When Cd4BeS2Te3 in R3m, rhombohedral is calculated with DFT-PBEsol, the unit-cell volume (hexagonal axes, Z = 3) is 834.3 Å³.